{"formula": "Cr(NH3)4ICl2", "sg": "C2/m", "xc": "r2SCAN+rVV10", "unit cell volume (Z = 2) [Å³]": 461.6}
{"formula": "K2WO4 (potassium orthotungstate)", "sg": "C2/m", "xc": "PET-MAD (a learned potential that was trained on r2SCAN), at its own relaxed structure and not DFT's", "conventional cell volume (Z = 4) [Å³]": 510.2}
{"formula": "2H-NbSe2", "sg": "P63/mmc", "xc": "r2SCAN", "volume of the unit cell (6 atoms) [Å³]": 141.1}
{"formula": "ordered Ga0.5Al1.5O3", "sg": "R-3", "xc": "LDA", "cell volume V (hexagonal axes) [Å³]": 272.9, "number of atoms in the cell": 30}
{"formula": "Ge2Si", "sg": "P3m1", "xc": "GFN1-xTB (tight binding)", "unit cell volume [Å³]": 141.2, "number of atoms in the cell": 6}
{"formula": "TiAuAl2", "sg": "P4/mmm", "xc": "MACE-MPA-0 (machine-learned potential)", "unit cell volume (4 atoms) [Å³]": 62.65, "volume per atom [Å³]": 15.66}
{"formula": "Cu3AuTe2", "sg": "I4_132", "xc": "r2SCAN", "cell volume V [Å³]": 931.5, "number of formula units Z": 8}
{"formula": "Zr5GeN8", "sg": "I-4", "xc": "HSE06", "volume of the conventional unit cell [Å³]": 312.4, "number of formula units Z": 2}
{"formula": "Fe5Co3Ni2", "sg": "Cmmm", "xc": "EAM (force field)", "remark": "doubtful: it relaxed to a cell whose proportions differ from the given one's by over 8%", "cell volume V [Å³]": 228.7, "number of atoms in the cell": 20}
{"formula": "Cs2CoNiCl6", "sg": "P-3m1", "xc": "r2SCAN", "volume of the conventional unit cell (10 atoms) [Å³]": 270.0}
{"formula": "cubic lead hafnium oxide", "sg": "Pm-3m", "xc": "HSE06", "volume of the conventional unit cell (Z = 1) [Å³]": 70.55}
{"formula": "ordered In0.8Al0.2P", "sg": "R3m", "xc": "PBE", "cell volume V (hexagonal axes, 30 atoms) [Å³]": 757.5}